rhombohedral Na₂Ta₄O₁₁ [R3̄c, No. 167] | r2SCAN | total spin moment per formula unit: 0.00 μB
trigonal Zr₃N₂Se₂Br₂ [P3̄m1, No. 164] | r²SCAN+rVV10 | magnetic moment: 0.00 μB per formula unit
tetragonal Sc₅Ir₂Bi [I4/mcm, No. 140] | r2SCAN | magnetic moment: 0.00 μB per formula unit
tetragonal PtCu₈ [I4/mmm, No. 139] | r2SCAN | net magnetic moment: 0.00 μB/formula unit
orthorhombic Fe₅Ni₃ [Cmmm, No. 65] | LAK | net moment per formula unit: 16.59 μB
rhombohedral TiBiSc₂O₆ [R3, No. 146] | r2SCAN (remark: another spin order may be lower) | magnetic moment: 1.0 μB/formula unit
triclinic Sn₂P₂S₆ [P1, No. 1] | r²SCAN+rVV10 | magnetic moment: 0.00 μB per formula unit
hexagonal LiLu₂Sb₃ [P6₃/mmc, No. 194] | r²SCAN+rVV10 | net magnetic moment: 0.00 μB per formula unit
BaMg2Pt3 [P6/mmm] | r2SCAN | net magnetisation per formula unit: 0.00 Bohr magnetons
trigonal ThGa₂C₂ [P3̄m1, No. 164] | vdW-DF3-opt2 | magnetic moment per formula unit: 0.00 μB
tetragonal CeC2 [I4/mmm] | vdW-DF3-opt2 | total spin moment: 0.00 μB per formula unit
trigonal SrMgSbH [P3m1, No. 156] | HSE06 | net moment: 0.00 μB/formula unit
cubic MnCoGa₈ [Pm3̄m, No. 221] | r2SCAN | total spin moment: 2.29 μB/formula unit
spinel LiTi2O4 [Fd-3m] | r2SCAN (remark: the magnetic order is undecided) | total magnetic moment: 0.58 μB per formula unit
cubic NaCuH₃ [Pm3̄m, No. 221] | r2SCAN | magnetic moment per formula unit: 0.00 μB
double perovskite Sr₂MgTeO₆ [I4/m, No. 87] | r²SCAN+rVV10 | total spin moment per formula unit: 0.00 μB
trigonal Ce₂O₂S [P3̄m1, No. 164] | PBEsol+SOC | total magnetic moment: 1.88 μB per formula unit
triclinic AgNi(O₂)₂ [P1̄, No. 2] | r²SCAN+U | total magnetic moment: 0.00 μB/formula unit
Na6MgF8 [Fm-3m] | r2SCAN | total spin moment: 0.00 μB per formula unit
ScInOCl2 [Cmcm] | r²SCAN+rVV10 | total magnetic moment: 0.00 μB per formula unit
HfOs [Pm-3m] | r2SCAN | total magnetic moment: 0.00 μB/formula unit
cubic SrFe₆WO₁₃ [Fm3̄, No. 202] | r²SCAN+U | net moment per formula unit: 0.00 μB
Co6AlSi [P4/mmm] | r2SCAN | total spin moment: 9.02 μB/formula unit
monoclinic VFeP₂S₆ [C2, No. 5] | r2SCAN (remark: another spin order may be lower) | magnetic moment per formula unit: 1.0 μB